PBEsol run on ClTl in Fm-3m, No. 225 finished: cell volume V (Z = 4) = 252.6 Å³
PBEsol run on Ge2MgO6Zn in R3, No. 146 finished: cell volume V (hexagonal axes) = 287.2 Å³, number of formula units Z = 3
r2SCAN run on KO3W in Pm-3m, No. 221 finished: cell volume V (5 atoms) = 60.40 Å³, volume per atom = 12.08 Å³
optB86b-vdW run on Br2IIn in C2/m, No. 12 finished: cell volume V = 636.0 Å³, number of formula units Z = 4, volume per atom = 39.75 Å³
MEAM (force field) run on Fe3Mn13 in Amm2, No. 38 finished: cell volume V (32 atoms) = 395.3 Å³
PBEsol run on SbVZr in I4/mmm, No. 139 finished: cell volume V = 227.6 Å³, number of atoms in the cell = 12
PBE run on CaGa4O7 in C2/c, No. 15 finished: cell volume V (48 atoms) = 673.5 Å³
rVV10 run on CoPt4 in I4/m finished: cell volume V (10 atoms) = 154.2 Å³